Computed values

| Formula | Symmetry | Theory | Remark | Result |
|---|---|---|---|---|
| ordered W0.5Mo0.5Pt2 | P4/mmm, no. 123 | MACE-MPA-0 (machine-learned potential) | - | cell volume 93.67 Å³; number of atoms in the cell 6 |
| ZnZr3Ti2 | P4/mmm, no. 123 | PET-OMat-S (machine-learned potential) | - | cell volume 119.1 Å³; number of formula units Z 1 |
| δ-GaSe | - | vdW-DF-C09 | - | cell volume 390.6 Å³; number of atoms in the cell 16 |
| AgTlInAlF6 | F-43m, no. 216 | AM05 | - | cell volume 616.8 Å³; number of formula units Z 4 |
| VTiGe4 | C2/m, no. 12 | PET-OMAD-S (machine-learned potential) | - | cell volume (Z = 2) 179.8 Å³ |
| Ba3Ag8 | P-6m2, no. 187 | r²SCAN+rVV10 | - | cell volume 299.9 Å³; number of atoms in the cell 11 |
| Y2Ge | Cmcm, no. 63 | r²SCAN | - | cell volume (Z = 4) 319.0 Å³ |
| BeCd3Te4 | I-42m, no. 121 | TPSSh | - | cell volume 509.0 Å³; number of atoms in the cell 16 |
| TiCoGa2 | Cmcm, no. 63 | PET-OMat-S (machine-learned potential) | - | cell volume (Z = 4) 230.3 Å³ |
| C21H13ClO | P-1 | r²SCAN+rVV10 | - | cell volume 715.7 Å³; number of atoms in the cell 72; volume per atom 9.940 Å³ |
| K4Cd4As2BiSb | I4mm, no. 107 | PBEsol | - | cell volume 704.7 Å³; number of formula units Z 2 |
| CaCu3B | P-6m2 | PBEsol | - | cell volume (Z = 1) 69.32 Å³ |
| ScSe | P63/mmc | SevenNet-l3i5 (machine-learned potential) | - | cell volume (4 atoms) 83.68 Å³; volume per atom 20.92 Å³ |
| MnWCr10 | P-1 | HISS | - | cell volume 137.2 Å³; number of atoms in the cell 12 |
| Cs2VO2(AsO4) | Pmc2_1, no. 26 | LDA | - | cell volume 353.8 Å³; number of formula units Z 2 |
| In3GaAs2P2 | Amm2 | r²SCAN | - | cell volume 410.2 Å³; number of formula units Z 2 |
| Rb2ZrBr6 | Fm-3m | r²SCAN+rVV10 | - | cell volume 1191 Å³; number of atoms in the cell 36 |
| wurtzite InSb | - | PBEsol | - | cell volume 138.7 Å³; number of atoms in the cell 4; volume per atom 34.66 Å³ |
| SrCaZnIn | F-43m, no. 216 | r²SCAN | - | cell volume (16 atoms) 465.6 Å³; volume per atom 29.10 Å³ |
| ThHg2 | P6/mmm | r²SCAN | - | cell volume (3 atoms) 75.33 Å³ |
| ordered GeS1.75Se0.25 | R3m, no. 160 | PET-OMAD-S (machine-learned potential) | - | cell volume (hexagonal axes, 36 atoms) 689.1 Å³ |
| LiHgB2C2 | P-3m1, no. 164 | MACE-MPA-0 (machine-learned potential) | doubtful: it relaxed to a cell whose proportions differ from the given one's by over 8% | cell volume (Z = 1) 71.17 Å³ |
| Cr2ZnN | P6_3/mmc, no. 194 | PET-OMat-S (machine-learned potential) | doubtful: it relaxed to a cell whose proportions differ from the given one's by over 8% | cell volume (8 atoms) 89.65 Å³ |
| Sr3LaTa3Nb6Te3O36 | P-3m1, no. 164 | r²SCAN | - | cell volume 720.2 Å³; number of atoms in the cell 52 |